r2SCAN gives monoclinic bismuth orthoborate (BiBO<sub>3</sub>) (space group P2<sub>1</sub>/c) a lattice thermal conductivity along a at 300 K by the Boltzmann equation in r2SCAN of 2.07 W/(m K), a lattice thermal conductivity along b at 300 K by the Boltzmann equation in r2SCAN of 2.10 W/(m K), a lattice thermal conductivity along c at 300 K by the Boltzmann equation in r2SCAN of 2.28 W/(m K), a free path beyond which half of the heat is carried at 300 K by the Boltzmann equation in r2SCAN of 12.1 nm, a mean lattice thermal conductivity with one isotope of each element at 300 K by the Boltzmann equation in r2SCAN of 2.08 W/(m K) and a share of the heat-carrying phonons' scattering that is by four-phonon collisions at 300 K by the Boltzmann equation in r2SCAN of 15.4 %.

r2SCAN gives orthorhombic Ag<sub>2</sub>CdSnSe<sub>4</sub> (space group Pmn2<sub>1</sub>) a lattice thermal conductivity along a at 300 K by the Boltzmann equation in r2SCAN of 0.68 W/(m K), a lattice thermal conductivity along b at 300 K by the Boltzmann equation in r2SCAN of 0.46 W/(m K), a lattice thermal conductivity along c at 300 K by the Boltzmann equation in r2SCAN of 0.64 W/(m K), a free path beyond which half of the heat is carried at 300 K by the Boltzmann equation in r2SCAN of 16.5 nm, a mean lattice thermal conductivity with one isotope of each element at 300 K by the Boltzmann equation in r2SCAN of 0.60 W/(m K) and a share of the heat-carrying phonons' scattering that is by four-phonon collisions at 300 K by the Boltzmann equation in r2SCAN of 35.5 %.

r2SCAN gives alpha-strontium germanate a lattice thermal conductivity along a at 300 K by the Boltzmann equation in r2SCAN of 1.97 W/(m K), a lattice thermal conductivity along b at 300 K by the Boltzmann equation in r2SCAN of 1.90 W/(m K), a lattice thermal conductivity along c at 300 K by the Boltzmann equation in r2SCAN of 2.55 W/(m K), a free path beyond which half of the heat is carried at 300 K by the Boltzmann equation in r2SCAN of 27.5 nm, a mean lattice thermal conductivity with one isotope of each element at 300 K by the Boltzmann equation in r2SCAN of 2.22 W/(m K) and a share of the heat-carrying phonons' scattering that is by four-phonon collisions at 300 K by the Boltzmann equation in r2SCAN of 7.9 %.

r2SCAN+rVV10 predicts that tetragonal HgCdTe<sub>2</sub> (space group P-4m2) has a lattice thermal conductivity along a at 300 K by the Boltzmann equation in r2SCAN of 0.92 W/(m K), a lattice thermal conductivity along b at 300 K by the Boltzmann equation in r2SCAN of 0.92 W/(m K), a lattice thermal conductivity along c at 300 K by the Boltzmann equation in r2SCAN of 0.79 W/(m K), a free path beyond which half of the heat is carried at 300 K by the Boltzmann equation in r2SCAN of 10.1 nm, a mean lattice thermal conductivity with one isotope of each element at 300 K by the Boltzmann equation in r2SCAN of 0.88 W/(m K) and a share of the heat-carrying phonons' scattering that is by four-phonon collisions at 300 K by the Boltzmann equation in r2SCAN of 44.0 %.

r2SCAN+rVV10 gives orthorhombic SrBiO<sub>2</sub>I (space group Cmcm) a lattice thermal conductivity along a at 300 K by the Boltzmann equation in r2SCAN of 4.07 W/(m K), a lattice thermal conductivity along b at 300 K by the Boltzmann equation in r2SCAN of 1.39 W/(m K), a lattice thermal conductivity along c at 300 K by the Boltzmann equation in r2SCAN of 6.10 W/(m K), a free path beyond which half of the heat is carried at 300 K by the Boltzmann equation in r2SCAN of 23.3 nm, a mean lattice thermal conductivity with one isotope of each element at 300 K by the Boltzmann equation in r2SCAN of 3.85 W/(m K) and a share of the heat-carrying phonons' scattering that is by four-phonon collisions at 300 K by the Boltzmann equation in r2SCAN of 9.7 %.

r2SCAN predicts that tetragonal SrTi<sub>2</sub>Nb<sub>2</sub>O<sub>6</sub> (space group P4/mmm) (remark: without scattering by electrons; metallic, and in good metals electrons carry most of the heat; the lattice part leaves out scattering by electrons, so may be too high) has a lattice thermal conductivity along a at 300 K by the Boltzmann equation in r2SCAN of 6.30 W/(m K), a lattice thermal conductivity along b at 300 K by the Boltzmann equation in r2SCAN of 6.30 W/(m K), a lattice thermal conductivity along c at 300 K by the Boltzmann equation in r2SCAN of 3.43 W/(m K), a mean lattice thermal conductivity with one isotope of each element at 300 K by the Boltzmann equation in r2SCAN of 5.40 W/(m K) and a lattice thermal conductivity in its best direction at 300 K by the Boltzmann equation in r2SCAN of 6.30 W/(m K).

r2SCAN gives triclinic Cs<sub>3</sub>SrBiZrTe<sub>3</sub> (space group P-1) a lattice thermal conductivity along a at 300 K by the Boltzmann equation in r2SCAN of 0.28 W/(m K), a lattice thermal conductivity along b at 300 K by the Boltzmann equation in r2SCAN of 0.29 W/(m K), a lattice thermal conductivity along c at 300 K by the Boltzmann equation in r2SCAN of 0.28 W/(m K), a free path beyond which half of the heat is carried at 300 K by the Boltzmann equation in r2SCAN of 8.9 nm, a mean lattice thermal conductivity with one isotope of each element at 300 K by the Boltzmann equation in r2SCAN of 0.28 W/(m K) and a share of the heat-carrying phonons' scattering that is by four-phonon collisions at 300 K by the Boltzmann equation in r2SCAN of 12.9 %.